Calculated properties

crystal; symmetry; system; theory; result; observed
ZrPdAs; P-62m; no spin; r2SCAN; "crystal density 8.73 g/cm^3; crystal binding energy relative to isolated atoms 5.19 eV atom⁻¹; DOS(E_F) 0.81 per eV per atom"; -
Na6PdI8; I4/mmm; -; r2SCAN+rVV10; volume per atom 33.3 Å3/atom; -
ZrTi2Si6; Cmcm; -; r2SCAN; formation energy -0.57 eV atom⁻¹; -
Lu4BC5; P4/mmm, No. 123; -; r2SCAN; magnetic moment per atom 0.00 μB/atom; -
Li4H3Cl; Pm-3m, No. 221; -; PBEsol; "average ε_∞ 3.759; directionally averaged long-wavelength refractive index 1.939; birefringence n_∥ − n_⊥ relative to the optic axis 0.000"; -
tungstia; I222, No. 23; -; r2SCAN+rVV10; computed minimum direct band gap 2.07 eV; WO3 (P21/c): smallest direct gap 3.5 eV (direct optical gap, photoelectrochemical)
NaCl-type strontium monoxide; -; +1% biaxial strain in the (111) plane; PBEsol; minimum optical phonon frequency ω_min at the Γ point (imaginary modes negative) 196.9 1/cm; -
Y5Ir2Bi; I4/mcm, No. 140; -; r2SCAN; formation energy -0.84 eV atom⁻¹; -
AlVO4; Cmcm; -; r2SCAN; "crystal density 3.65 g/cm^3; energy relative to competing phases 21 meV atom⁻¹; crystal binding energy relative to isolated atoms 6.11 eV atom⁻¹"; -
KAgGeS3; P21; -; r2SCAN; effective mass of electrons 0.45 m₀; -
Li2AlBS4; I-4, No. 82; wavelength: 1550; crystal optics for second-harmonic generation (r2SCAN's bands, shifted to HSE06's gap); "refractive-index anisotropy at 1550 nm 0.037; shortest phase-matching SHG output wavelength 653 nm"; -
2H-metallic silver; -; +1% biaxial strain in the (0001) plane, other dimensions held; r2SCAN; minimum optical phonon frequency ω_min at the Γ point (imaginary modes negative) 67.51 1/cm; -